Within r2SCAN+rVV10, RhSeF in C2/m is found to have a shear modulus of 23.5 GPa, a Young's modulus of 60.8 GPa, a Poisson ratio of 0.29, a density of 6.66 g/cm³, a hydrostatic bulk modulus of 35.9 GPa and a universal anisotropy index of 4.0.
Within r2SCAN, HfZn2Ga2 in Cmcm is found to have a shear modulus of 70.7 GPa, a Young's modulus of 175 GPa, a Poisson ratio of 0.24, a density of 9.30 g/cm³, a hydrostatic bulk modulus of 110 GPa and a universal anisotropy index of 0.28.
Sr2CoN2 in C2/m was studied in r2SCAN, where its shear modulus equals 30.1 GPa, its Young's modulus equals 77.8 GPa, its Poisson ratio equals 0.29, its density equals 4.90 g/cm³, its hydrostatic bulk modulus equals 58.2 GPa and its universal anisotropy index equals 1.6.
Within r2SCAN+U, SrCo(SeO4)2 in R-3 is found to have a shear modulus of 33.0 GPa, a Young's modulus of 83.7 GPa, a Poisson ratio of 0.27, a density of 4.67 g/cm³, a hydrostatic bulk modulus of 58.3 GPa and a universal anisotropy index of 0.62.
CaMg2Ni9 in R-3m was studied in r2SCAN, where its shear modulus equals 68.4 GPa, its Young's modulus equals 176 GPa, its Poisson ratio equals 0.29, its density equals 6.54 g/cm³, its hydrostatic bulk modulus equals 137 GPa and its universal anisotropy index equals 0.19.
Mg3Au5 in P4/mmm was studied in r2SCAN, where its shear modulus equals 25.9 GPa, its Young's modulus equals 71.8 GPa, its Poisson ratio equals 0.38, its density equals 12.5 g/cm³, its hydrostatic bulk modulus equals 102 GPa and its universal anisotropy index equals 7.7.
Within r2SCAN, GaTaO4 in Pnc2 is found to have a shear modulus of 85.2 GPa, a Young's modulus of 226 GPa, a Poisson ratio of 0.32, a density of 8.19 g/cm³, a hydrostatic bulk modulus of 213 GPa and a universal anisotropy index of 0.27.
Ti6ZnAl in P4/mmm was studied in r2SCAN, where its shear modulus equals 63.9 GPa, its Young's modulus equals 160 GPa, its Poisson ratio equals 0.25, its density equals 4.81 g/cm³, its hydrostatic bulk modulus equals 108 GPa and its universal anisotropy index equals 0.54.
fluorite-type samarium dihydride was studied in r2SCAN, where its shear modulus equals 50.2 GPa, its Young's modulus equals 125 GPa, its Poisson ratio equals 0.24, its density equals 6.53 g/cm³, its hydrostatic bulk modulus equals 80.0 GPa and its universal anisotropy index equals 0.61. Measurements on it find a density of 6.52 g/cm³.
Within r2SCAN, BaCuAl3 in I4mm is found to have a shear modulus of 38.8 GPa, a Young's modulus of 95.1 GPa, a Poisson ratio of 0.23, a density of 4.26 g/cm³, a hydrostatic bulk modulus of 57.9 GPa and a universal anisotropy index of 0.97.
MgIr2Ga in Fm-3m was studied in r2SCAN, where its shear modulus equals 109 GPa, its Young's modulus equals 280 GPa, its Poisson ratio equals 0.28, its density equals 14.1 g/cm³, its hydrostatic bulk modulus equals 209 GPa and its universal anisotropy index equals 0.06.
Cr5B4 in P42/mmc was studied in PBEsol, where its shear modulus equals 220 GPa and its Young's modulus equals 535 GPa.